Simulation summary

| compound | space group | functional | result | expt. |
|---|---|---|---|---|
| Cu2SrF11 | I4/mcm | DFT (r2SCAN) | electron mass (in the ab plane) 2.3 m_e | - |
| VTaO4 | C2/m | r2SCAN+U | electron mass (at 4° from c) 5.3 m_e; electron mass (along b) 6.0 m_e; electron mass (at 4° from the normal to the bc plane) 22 m_e | - |
| wurtzite cuprous iodide | P63mc | r2SCAN+rVV10 | electron mass (in the ab plane) 0.20 m_e; electron mass (along c) 0.17 m_e | CuI (F-43m): electron mass 0.33 m_e (weighted average over directions), electron mass 0.33 m_e |
| tin(II) hydroxide chloride | C2/m | r2SCAN+rVV10 | electron mass (at 13° from the normal to the bc plane) 0.30 m_e; electron mass (along b) 0.43 m_e; electron mass (at 13° from c) 0.67 m_e | - |
| CsNaReH9 | Pnma | DFT (r2SCAN) | electron mass (along b) 1.9 m_e; electron mass (along c) 1.9 m_e; electron mass (along a) 7.0 m_e | - |
| TlLa2ScO6 | P21/c | DFT (r2SCAN) | electron mass (along b) 0.85 m_e; electron mass (at 7° from c) 0.95 m_e; electron mass (at 7° from the normal to the bc plane) 1.3 m_e | - |
| Rh2Rb3O4 | Cmcm | DFT (r2SCAN) | electron mass (along c) 3.5 m_e | - |
| K3Bi2PaO9 | P-3m1 | DFT (r2SCAN) | electron mass (in the ab plane) 0.19 m_e; electron mass (along c) 0.90 m_e | - |
| Ba3SbBO3 | P63/mmc | r2SCAN+rVV10 | electron mass (in the ab plane) 2.1 m_e; electron mass (along c) 0.64 m_e | - |
| K3LuGe2O7 | P63/mmc | DFT (r2SCAN) | electron mass (in the ab plane) 0.54 m_e; electron mass (along c) 0.46 m_e | - |
| NiFrBr3 | P63/mmc | r2SCAN+U+rVV10 | electron mass (in the ab plane) 6.5 m_e; electron mass (along c) 14 m_e | - |
| VInLiCl6 | P-31c | r2SCAN+U | electron mass (in the ab plane) 1.2 m_e; electron mass (along c) 1.4 m_e | - |
| CsCO2N6 | P21/c | DFT (r2SCAN) | electron mass (at 25° from [101]) 16 m_e; electron mass (along [10−1]) 47 m_e | - |